half-Heusler IrZrAs by BEEF-vdW -> unit-cell volume (Z = 4) 234.9 Å³
cubic GaPdIrFe (No. 216) by r²SCAN+rVV10 -> volume of the conventional unit cell (Z = 4) 220.2 Å³
Ti3VMo (P21/m) by r2SCAN -> cell volume V (Z = 2) 161.9 Å³, volume per atom 16.19 Å³
spinel CoNi2O4 (No. 227) by r2SCAN -> unit cell volume (56 atoms) 537.0 Å³
trigonal Pt2TiSe3Te3 (No. 157) by r²SCAN+D3(BJ) -> volume of the conventional unit cell (9 atoms) 223.0 Å³
CuPt-ordered InAlP2 (R3m) by PBE -> volume of the conventional unit cell (hexagonal axes) 282.0 Å³, number of atoms in the cell 12, volume per atom 23.50 Å³
trigonal Nb4Sr4BaO15 (No. 156) by MACE-MPA-0 (machine-learned potential) -> unit cell volume (Z = 1) 340.6 Å³
PdSO4 (C2/c) by r²SCAN+rVV10 -> unit-cell volume (24 atoms) 306.0 Å³
Ba2CaO3 (C2/c) by PBEsol -> cell volume V 952.2 Å³, number of atoms in the cell 48
CuAuF7 (Imma) by PBE -> volume of the unit cell (36 atoms) 588.2 Å³
orthorhombic AcRb2F5 (No. 63) by PBE0 -> volume of the conventional unit cell 648.3 Å³, number of atoms in the cell 32, volume per atom 20.26 Å³
monoclinic InPd2Ni2La5 (No. 10) by r2SCAN -> unit cell volume 251.8 Å³, number of formula units Z 1
hexagonal CoTiSi (No. 189) by PBEsol -> volume of the unit cell (9 atoms) 113.1 Å³, volume per atom 12.56 Å³
trigonal Rb2HfF6 (rubidium hexafluorohafnate) (No. 164) by r2SCAN -> conventional cell volume (Z = 1) 154.1 Å³
trigonal MoTiTa2P4 (No. 156) by LDA -> volume of the conventional unit cell 118.4 Å³, number of atoms in the cell 8
Nb4AuC2S (P-6m2) by LDA -> unit-cell volume (Z = 1) 111.6 Å³
monoclinic Zr7HfC3N5 (No. 8) by PBEsol -> unit cell volume 386.8 Å³, number of formula units Z 2
tetragonal MoRh2O6 (No. 136) by r²SCAN+U -> cell volume V (Z = 2) 192.8 Å³
triclinic CdCu2SiSeS3 (No. 1) by PBEsol -> volume of the unit cell (8 atoms) 156.5 Å³, volume per atom 19.56 Å³
orthorhombic Sr2Ba2O3 (No. 35) by PBEsol -> unit-cell volume (Z = 2) 394.9 Å³
monoclinic ZnSiPBi (No. 9) by MACE-MPA-0 (machine-learned potential) -> unit-cell volume (16 atoms) 392.8 Å³
face-centered cubic tungsten by PBEsol -> volume of the unit cell (4 atoms) 64.04 Å³
MgPd14Sn (P4/mmm) by r2SCAN -> unit-cell volume 244.0 Å³, number of formula units Z 1
trigonal Rb2WO4 (rubidium tungstate) (No. 164) by PBE -> volume of the conventional unit cell (Z = 2) 316.1 Å³
rhombohedral InBiSb2Se6 (No. 160) by LDA -> volume of the conventional unit cell (hexagonal axes) 765.6 Å³, number of formula units Z 3, volume per atom 25.52 Å³
tetragonal W2SmNaO8 (No. 82) by r2SCAN -> unit-cell volume 313.7 Å³, number of atoms in the cell 24
Fe2Mo3O8 (P63mc) by r²SCAN+rVV10 -> unit cell volume (26 atoms) 283.1 Å³, volume per atom 10.89 Å³
rhombohedral TlI3 (thallium triiodide) (No. 166) by r²SCAN+rVV10 -> volume of the conventional unit cell (hexagonal axes) 572.8 Å³, number of formula units Z 3, volume per atom 47.73 Å³
rhombohedral FeLa2KO6 (No. 148) by r2SCAN -> unit cell volume (hexagonal axes) 423.8 Å³, number of atoms in the cell 30
trigonal Al2In (No. 164) by r2SCAN -> conventional cell volume (3 atoms) 58.39 Å³
trigonal Co4MnO5 (No. 156) by PBE+U -> cell volume 251.4 Å³, number of atoms in the cell 20
CsKNa2Zn4P4 (I4mm) by PET-OMAD-S (machine-learned potential) -> unit cell volume 539.8 Å³, number of atoms in the cell 24, volume per atom 22.49 Å³